Calculated properties

r²SCAN+U run on Sr2BiNiO6 (I4/m) (remark: may be too low, without LO-TO splitting) finished: maximum phonon wavenumber = 639 cm^-1
r²SCAN run on CoAlCr4S8 (F-43m) finished: maximum phonon wavenumber = 445 cm^-1, frequency of the uppermost LO branch as q → 0 = 444 cm^-1, average phonon frequency = 260 cm^-1, Debye temperature θD from the average phonon frequency = 498 K, largest gap in the phonon spectrum = 16 cm^-1, zero-point energy correction = 48.3 meV/atom
r²SCAN+rVV10 run on Ca4BiSbO (I4mm) finished: maximum phonon wavenumber = 419 cm^-1, frequency of the uppermost LO branch as q → 0 = 385 cm^-1, average phonon frequency = 170 cm^-1, Debye temperature θD from the average phonon frequency = 325 K, largest gap in the phonon spectrum = 0 cm^-1, zero-point energy correction = 31.5 meV/atom
r²SCAN+U run on MgV2O5 (Cmcm) finished: maximum phonon wavenumber = 1082 cm^-1, frequency of the uppermost LO branch as q → 0 = 1081 cm^-1, average phonon frequency = 410 cm^-1, Debye temperature θD from the average phonon frequency = 787 K, largest gap in the phonon spectrum = 209 cm^-1, zero-point energy correction = 76.3 meV/atom
r²SCAN run on MgAl2O4 (Cmcm) finished: maximum phonon wavenumber = 873 cm^-1, frequency of the uppermost LO branch as q → 0 = 873 cm^-1, average phonon frequency = 460 cm^-1, Debye temperature θD from the average phonon frequency = 883 K, largest gap in the phonon spectrum = 0 cm^-1, zero-point energy correction = 85.6 meV/atom; vs expt.: MgAl2O4 (spinel, Fd-3m): Debye temperature = 864 K (single crystal, 298 K, from elastic constants, natural, quenched, cation-disordered)
r²SCAN run on LaInO (P4/nmm) finished: maximum phonon wavenumber = 511 cm^-1
r²SCAN run on CuIn4SnS8 (R3m) finished: maximum phonon wavenumber = 344 cm^-1, average phonon frequency = 179 cm^-1, Debye temperature θD from the average phonon frequency = 344 K, largest gap in the phonon spectrum = 8 cm^-1, zero-point energy correction = 33.3 meV/atom, isochoric specific heat capacity (298 K) = 0.361 J g⁻¹ K⁻¹
r²SCAN+U run on Ti2Sn(PO4)3 (R-3c) (remark: has imaginary modes; may be too low, without LO-TO splitting) finished: maximum phonon wavenumber = 1059 cm^-1